Calculated properties

compound & space group & method & result \\
\hline
SrTa3O8 & Cmmm & r²SCAN & plasma energy (minimum over polarisation directions) 0.99 eV; intermediate-to-maximum principal plasma frequency ratio 0.27; solar absorptivity of a planar surface 65 %; T$_{vis}$ (daylight, 10 nm thick film) 98 %; −Re(ε)/Im(ε) at a wavelength of 633 nm 0.00; spectral reflectance at 633 nm 23 % \\
KSrLa3Te10 & I4mm & r²SCAN & plasma energy (minimum over polarisation directions) 0.12 eV; intermediate-to-maximum principal plasma frequency ratio 1; solar absorptivity of a planar surface 46 %; −Re(ε)/Im(ε) at a wavelength of 1064 nm 2.95; spectral reflectance at 1064 nm 69 %; polarised reflectance contrast ΔR at 1064 nm 67 points \\